Simulation summary

Q: What does r2SCAN give for KNaTiO3 (space group C2/c, No. 15)?
A: The energy above the hull (EAH) is 0.0 meV per atom, the E_coh is 5.20 eV per atom and the ρ is 3.07 g/cm3.

Q: What does r2SCAN+rVV10 give for C11H15ClN2O2 (space group P21/m, No. 11)?
A: The energy above the hull (EAH) is 282 meV per atom, the E_coh is 4.55 eV per atom and the ρ is 1.48 g/cm3.

Task: estimate the r2SCAN result for Na2PuAlH8 (space group P2/m, No. 10).
Answer: energy above the hull (EAH) 57 meV per atom, E_coh 2.61 eV per atom, ρ 4.44 g/cm3 and E_form (SOC) -0.295 eV per atom

Q: What does r2SCAN+U+rVV10 give for Ni(NH3)4(NO2)2 (space group C2/m, No. 12)?
A: The energy above the hull (EAH) is 196 meV per atom and the ρ is 1.97 g/cm3.
Experiment gives it a density of 1.82 g/cm³ (trans, monoclinic, 295 K).

Q: What does r2SCAN give for La3PO3 (space group C2/m, No. 12)?
A: The energy above the hull (EAH) is 50 meV per atom, the E_coh is 6.49 eV per atom and the ρ is 5.68 g/cm3.

Q: What does r2SCAN+rVV10 give for NpSeBr (space group Pmmn, No. 59)?
A: The energy above the hull (EAH) is 63 meV per atom, the E_coh is 4.88 eV per atom, the ρ is 6.73 g/cm3 and the E_form (SOC) is -1.775 eV per atom.

Q: What does r2SCAN+U give for MgNiGe2O6 (space group P21/c, No. 14)?
A: The energy above the hull (EAH) is 25 meV per atom and the ρ is 4.81 g/cm3.

Task: estimate the r2SCAN+rVV10 result for C14H7F4NO (space group P-1, No. 2).
Answer: energy above the hull (EAH) 354 meV per atom, E_coh 5.35 eV per atom and ρ 1.79 g/cm3

Task: estimate the r2SCAN+rVV10 result for CdPtCl6 (space group P-31c).
Answer: energy above the hull (EAH) 0.0 meV per atom, E_coh 2.90 eV per atom, ρ 4.36 g/cm3 and E_form (SOC) -0.995 eV per atom

Task: estimate the r2SCAN+U result for CaMnP2O7 (space group P-1).
Answer: energy above the hull (EAH) 0.0 meV per atom and ρ 3.43 g/cm3

Q: What does r2SCAN give for Na3Mg2H7 (space group I4/mmm, No. 139)?
A: The energy above the hull (EAH) is 16 meV per atom, the E_coh is 2.20 eV per atom and the ρ is 1.46 g/cm3.

Task: estimate the r2SCAN result for LiMgAlH6 (space group P42nm, No. 102).
Answer: energy above the hull (EAH) 9 meV per atom, E_coh 2.56 eV per atom and ρ 1.34 g/cm3

Q: What does r2SCAN+rVV10 give for KBiTe2 (space group R-3m)?
A: The energy above the hull (EAH) is 0.0 meV per atom, the E_coh is 2.85 eV per atom, the ρ is 5.75 g/cm3 and the E_form (SOC) is -0.665 eV per atom.

Q: What does r2SCAN give for HfFeIrAl (space group F-43m, No. 216)?
A: The energy above the hull (EAH) is 50 meV per atom, the E_coh is 6.15 eV per atom, the ρ is 12.98 g/cm3 and the E_form (SOC) is -0.715 eV per atom.

Task: estimate the r2SCAN+rVV10 result for Sr2SbI (space group R-3m).
Answer: energy above the hull (EAH) 9 meV per atom, E_coh 3.61 eV per atom, ρ 4.48 g/cm3 and E_form (SOC) -1.570 eV per atom

Task: estimate the r2SCAN+rVV10 result for MnB12H12 (space group C2/m).
Answer: energy above the hull (EAH) 0.0 meV per atom, E_coh 4.48 eV per atom and ρ 1.53 g/cm3

Q: What does r2SCAN give for Ac(SeO3)Cl (space group Pnma, No. 62)?
A: The energy above the hull (EAH) is 29 meV per atom, the E_coh is 4.88 eV per atom, the ρ is 4.74 g/cm3 and the E_form (SOC) is -2.229 eV per atom.

Q: What does r2SCAN give for Li3Mg2IrO6 (space group C2/m, No. 12)?
A: The energy above the hull (EAH) is 12 meV per atom, the E_coh is 4.78 eV per atom, the ρ is 5.40 g/cm3 and the E_form (SOC) is -2.096 eV per atom.

Q: What does r2SCAN give for Li4P2O7 (space group C2/c)?
A: The energy above the hull (EAH) is 0.0 meV per atom, the E_coh is 5.07 eV per atom and the ρ is 2.33 g/cm3.

Q: What does r2SCAN give for AgNb2O6 (space group P21/c, No. 14)?
A: The energy above the hull (EAH) is 53 meV per atom, the E_coh is 5.88 eV per atom and the ρ is 5.79 g/cm3.

Q: What does r2SCAN give for Ca2UO5 (space group P21/c, No. 14)?
A: The energy above the hull (EAH) is 26 meV per atom, the E_coh is 6.40 eV per atom, the ρ is 5.67 g/cm3 and the E_form (SOC) is -3.449 eV per atom.
When it is measured, the density is 5.55 g/cm³ (294.65 K).

Q: What does r2SCAN+rVV10 give for ZnPSeS2 (space group C2/m)?
A: The energy above the hull (EAH) is 5 meV per atom, the E_coh is 3.29 eV per atom and the ρ is 3.78 g/cm3.

Q: What does r2SCAN+rVV10 give for FrCl3 (space group Pnma, No. 62)?
A: The energy above the hull (EAH) is 0.0 meV per atom, the ρ is 4.00 g/cm3 and the E_form (SOC) is -1.294 eV per atom.

Task: estimate the r2SCAN+U result for Cu2NiGeO4 (space group P2/m).
Answer: energy above the hull (EAH) 6 meV per atom and ρ 6.21 g/cm3

Task: estimate the r2SCAN+U result for FeInGaO4 (space group Imma, No. 74).
Answer: energy above the hull (EAH) 25 meV per atom and ρ 6.25 g/cm3

Q: What does r2SCAN+rVV10 give for C13H9ClN2O2 (space group P21, No. 4)?
A: The energy above the hull (EAH) is 337 meV per atom, the E_coh is 5.19 eV per atom and the ρ is 1.63 g/cm3.

Task: estimate the r2SCAN+rVV10 result for Cs2SrCu2I6 (space group C2/m, No. 12).
Answer: energy above the hull (EAH) 68 meV per atom, E_coh 3.06 eV per atom, ρ 4.45 g/cm3 and E_form (SOC) -1.185 eV per atom

Task: estimate the r2SCAN+rVV10 result for Cs2MgPo2 (space group Ibam, No. 72).
Answer: energy above the hull (EAH) 0.0 meV per atom, E_coh 2.75 eV per atom, ρ 5.00 g/cm3 and E_form (SOC) -1.019 eV per atom

Q: What does r2SCAN give for HgCrTeO6 (space group C2/c, No. 15)?
A: The energy above the hull (EAH) is 12 meV per atom, the E_coh is 3.86 eV per atom, the ρ is 6.76 g/cm3 and the E_form (SOC) is -1.267 eV per atom.

Task: estimate the r2SCAN result for Na2TaNbN4 (space group P2/m).
Answer: energy above the hull (EAH) 7 meV per atom, E_coh 5.51 eV per atom, ρ 6.56 g/cm3 and E_form (SOC) -1.049 eV per atom

Q: What does r2SCAN+rVV10 give for K2SnGeBr6 (space group R3, No. 146)?
A: The energy above the hull (EAH) is 42 meV per atom, the E_coh is 3.03 eV per atom, the ρ is 3.53 g/cm3 and the E_form (SOC) is -1.195 eV per atom.

Task: estimate the r2SCAN+rVV10 result for Tl3La2ScTe6 (space group C2/m, No. 12).
Answer: energy above the hull (EAH) 16 meV per atom, E_coh 4.12 eV per atom, ρ 6.68 g/cm3 and E_form (SOC) -1.186 eV per atom